Calculated properties

DFT-r2SCAN predicts that Mn₄Co₃Ru in #47 has an on-site magnetic moment m_Ru of -0.29 μB.
r2SCAN+U gives Na₂CuP₂O₇ in #14 an on-site magnetic moment m_Cu of 0.74 μB.
DFT-r2SCAN gives CeSF in P4/nmm an on-site magnetic moment m_Ce of 0.96 μB.
DFT-r2SCAN gives K₃CeSc₂S₆ in #12 an on-site magnetic moment m_Ce of 0.99 μB.
r2SCAN+rVV10 predicts that CsCdPuSe3 in Cmcm has an on-site magnetic moment m_Pu of 4.86 μB.
DFT-r2SCAN predicts that CoIr₃ in #59 has an on-site magnetic moment m_Co of 2.09 μB.
DFT-r2SCAN predicts that Ti₃Ni₂Rh in #123 has an on-site magnetic moment m_Ni of 0.05 μB.
DFT-r2SCAN predicts that FePd₂Cu in #139 has an on-site magnetic moment m_Fe of 3.46 μB, an on-site magnetic moment m_Pd of 0.30 μB and an on-site magnetic moment m_Cu of 0.05 μB.
DFT-r2SCAN gives CaEuAu2Ge2 in Imm2 an on-site magnetic moment m_Eu of 6.82 μB.
r2SCAN+U+rVV10 gives RbCaCoCl₅ in #15 an on-site magnetic moment m_Co of 2.60 μB.
DFT-r2SCAN gives Zr₅Zn₂Sb in #140 an on-site magnetic moment m_Sb of -0.05 μB.